{"compound": "hafnium cobalt silicide HfCoSi3", "space_group": "#65", "method": "PBEsol+DMFT", "electronic specific heat coefficient C_el/T [mJ/(mol K²)]": 3.665}
{"compound": "chromium vanadium carbide CrV2C", "space_group": "#63", "method": "PBEsol+DMFT", "electronic specific heat coefficient C_el/T [mJ/(mol K²)]": 7.016}